crystal	space group	measured	functional	remark	result
ferruccite (sodium fluoborate)	Cmcm	formation enthalpy -1844.7 kJ/mol (298 K)	DFT (LDA)	-	formation energy -3.13 eV/atom
CuNi2(PO4)2	P-1	-	r2SCAN+U	-	calculated band gap 2.29 eV
AgNi(O$_2$)$_2$	P$\bar{1}$	-	r2SCAN+U	-	shear modulus 46.4 GPa; Young's modulus 124 GPa; Poisson ratio 0.34; density 5.94 g/cm³; hydrostatic bulk modulus 126 GPa; universal anisotropy index 0.65
a-HfO$_2$ covered by Pd	-	-	r2SCAN with HSE06 band edges	a learned potential made the glass; doubtful	hole barrier 2.93 eV